DFT results

| Crystal | Symmetry | Functional | Result |
|---|---|---|---|
| Ti$_{2}$CoCsO$_{6}$ | No. 162 | r2SCAN+rVV10 | unit-cell volume (Z = 1) 154.5 Å³ |
| Gd$_{5}$Ge$_{2}$Si | No. 63 | PBE+U | unit-cell volume (32 atoms) 839.4 Å³ |
| CuZr | Pm-3m | PBEsol | unit-cell volume 33.59 Å³; number of formula units Z 1; volume per atom 16.79 Å³ |
| AlZr$_{2}$Sc | No. 123 | r²SCAN | unit-cell volume 86.40 Å³; number of atoms in the cell 4 |